Simulation summary

GaAl6BN8 (P-4m2)
functional: TM
unit-cell volume: 158.5 Å³
number of atoms in the cell: 16

4H-NbSe2 (P-6m2)
functional: rev-vdW-DF2
unit-cell volume: 259.5 Å³
number of formula units Z: 4

TmYO3 (C2)
functional: r²SCAN
unit-cell volume: 1156 Å³
number of formula units Z: 16

PoSe2 (P-1)
functional: rVV10
unit-cell volume (Z = 1): 89.46 Å³
volume per atom: 29.82 Å³

ScTiSbO6 (P42nm)
functional: HSE06
unit-cell volume (Z = 2): 202.5 Å³

Ta7Fe4Si2C7 (I4mm)
functional: r²SCAN
unit-cell volume: 453.6 Å³
number of atoms in the cell: 40

tin(II) sulfate (Pnma)
functional: r2SCAN+rVV10
unit-cell volume: 329.8 Å³
number of formula units Z: 4

alpha-elemental tin
functional: SCAN
unit-cell volume: 278.7 Å³
number of atoms in the cell: 8

Ag5Cu (P4/mmm)
functional: PBEsol
unit-cell volume (Z = 1): 94.68 Å³
volume per atom: 15.78 Å³

Cd3Zn3S4Se2 (C2)
functional: HSE06
unit-cell volume (Z = 2): 567.6 Å³
volume per atom: 23.65 Å³

GdIrBr6 (C2)
functional: r2SCAN+rVV10
unit-cell volume (Z = 2): 474.1 Å³

SrCaNBr (R-3m)
functional: AM05
unit-cell volume (hexagonal axes, 24 atoms): 529.9 Å³

iron monosulfide (P4/nmm)
functional: PBE+D3(BJ)
unit-cell volume: 61.85 Å³
number of atoms in the cell: 4

ordered InAs0.25P0.75 (P-43m)
functional: PBEsol
unit-cell volume (8 atoms): 208.5 Å³

SnGeC (Cmmm)
functional: r²SCAN
unit-cell volume (Z = 28): 1920 Å³

sodium carbodiimide (C2/m)
functional: HSE06
unit-cell volume (10 atoms): 131.0 Å³
volume per atom: 13.10 Å³